* copper zinc tin phosphide CuZnSn3P5 (space group C2, No. 5): r2SCAN+rVV10 mh* along the heaviest direction 2.51 m₀, energy separation between the highest and second-highest valence bands at the VBM k-point 0.10 eV, minimum interband spacing to the next-higher band over near-edge electron states 0.35 eV, smallest energy separation to the next band among states near the valence band maximum 0.04 eV, abs(Ec↑ − Ec↓) 0.00 eV, abs(Ev↑ − Ev↓) 0.00 eV
* TiTaC (space group P3m1): DFT-r2SCAN product of resistivity and electron mean free path in the ab plane 8.675 10⁻¹⁶ Ω m², ρλ figure of merit for c-axis transport 7.781 10⁻¹⁶ Ω m²
* UBr2Cl (space group P2_1/m, No. 11): r2SCAN+rVV10 ρ 6.31 g cm⁻³, E_hull (compound itself excluded from the hull) -3 meV per atom, atomisation energy per atom 4.54 eV/atom
* Li-Cu-Zn compound LiCu2Zn3 (space group P-3m1, No. 164): PET-OMAD, quasi-harmonic to first order, on a structure that the potential relaxed and DFT didn't average linear thermal expansion coefficient at 300 K (machine-learning potential) 22.3 ×10⁻⁶ K⁻¹, linear thermal expansion coefficient along the a axis at 300 K from a machine-learning potential 23.4 ×10⁻⁶ K⁻¹, linear thermal expansion coefficient along the b axis at 300 K from a machine-learned potential 23.4 ×10⁻⁶ K⁻¹, axial thermal expansivity (1/c)(dc/dT) at 300 K from an ML potential 20.1 ×10⁻⁶ K⁻¹
* tantalum niobium carbide TaNbC2 (space group R-3m, No. 166): DFT-PBE shear modulus G 213 GPa, Young's modulus of elasticity 521 GPa
* sodium zinc tin sulfide Na2ZnSn2S6 (space group Fdd2, No. 43): r2SCAN+rVV10 ΔEf -0.85 eV/atom
* B2 PdCu (space group Pm-3m): DFT-r2SCAN phonon-limited resistivity at 300 K along the most conductive direction (r2SCAN) 3.71 μΩ cm, resistivity anisotropy ρ_max/ρ_min (r2SCAN) 1, phonon-limited resistivity at 77 K from the Ziman formula (r2SCAN) 0.62 μΩ cm, phonon-limited (1/ρ)(dρ/dT) at T = 300 K from r2SCAN 0.358 % per K, Drude relaxation time at 300 K (r2SCAN) 36.7 fs, intraband plasma energy at the r2SCAN level 5.99 eV
* Be2ZnI4Br2 (space group P-4n2, No. 118): r2SCAN+rVV10 ρ 4.33 g cm⁻³, E_hull (compound itself excluded from the hull) 8 meV per atom, atomisation energy per atom 2.84 eV/atom